Q: What does Boltzmann equation in r2SCAN give for BeSiAs2 (space group P-4m2) (temperature: 300)?
A: The mean lattice thermal conductivity in r2SCAN at 300 K is 157.3 W/(m K), the lattice thermal conductivity in its worst direction at 300 K by the Boltzmann equation in r2SCAN is 125.36 W/(m K), the ratio of the best direction's lattice thermal conductivity to the worst's at 300 K by the Boltzmann equation in r2SCAN is 1.38, the mean width of the phonons, as a share of their frequency, at 300 K by the Boltzmann equation in r2SCAN is 0.25 % and the share of the lattice thermal conductivity that is tunnelling between modes at 300 K by the Boltzmann equation in r2SCAN is 0.04 %.

Q: What does r2SCAN+rVV10 give for the (212) surface of La2InTe (space group P4/mmm)?
A: The surface energy is 0.8 J/m2.

Task: estimate the r2SCAN+U result for V2MnO4 (space group I41/a).
Answer: bulk over shear modulus 2.96, longitudinal sound speed 7.33 km/s, transverse sound speed 3.54 km/s, mean sound speed 3.98 km/s, Debye temperature 531 K and minimum lattice thermal conductivity 1.6 W/(m K)

Task: estimate the r2SCAN+rVV10 result for SrClI (space group P3m1) (remark: without LO-TO splitting).
Answer: top optical phonon 176 cm-1

Task: estimate the AMSET (on HSE06's bands) result for orthorhombic zinc monoarsenide (wavelength: 850, thickness: 600, diameter: 5, bias: 1.2, gap: HSE06, bands: hse06).
Answer: mobility of electrons in the photodiode 433.9 cm²/(V s) and mobility of holes in the photodiode 210.8 cm²/(V s)

Q: What does vdW-DF3-opt1 give for Zr4TeSe3 (space group I4mm)?
A: The calculated band gap is 0.0 eV.

Task: estimate the PBEsol + SOC result for FeB-type hafnium monosilicide.
Answer: electron phonon coupling lambda 0.13, three lowest branches share of lambda 16 %, superconducting temperature 0.00 K, superconducting temperature anisotropic 0.00 K, Sommerfeld coefficient with phonon enhancement 0.97 mJ/(K² mol of formula units) and states of both spins at Fermi level 0.18 per eV per atom

Q: What does MN12-SX give for distrontium germanide (space group Fm-3m) (-0.5% uniaxial strain along [111])?
A: The calculated smallest direct gap is 0.848 eV.

Task: estimate the r²SCAN result for MnCu4Zn (space group P4/mmm).
Answer: states at the Fermi level per eV per atom of its element (Mn 3d) 0.31, states at the Fermi level per eV per atom of its element (Cu 3d) 0.069 and states at the Fermi level per eV per atom of its element (Zn 3d) 0.008

Task: estimate the GGA-PBEsol result for ZnMgO2 (space group P3m1).
Answer: lowest optical phonon at the zone centre (negative if imaginary) 130.8 cm⁻¹, mean electronic relative permittivity 3.802 and long-wavelength refractive index (mean over directions) 1.950

Q: What does r²SCAN give for K2LiVO4 (space group C2/m) (at 300 K)?
A: The frequency below which heat is carried in 100 nm grains (50%) is 62 cm-1.

Q: What does r²SCAN give for Sr2LaF7 (space group P3m1)?
A: The largest Pockels coefficient is 1.44 pm/V, the largest n3r is 5.51 pm/V and the largest n3r over the permittivity along the field is 0.48 pm/V.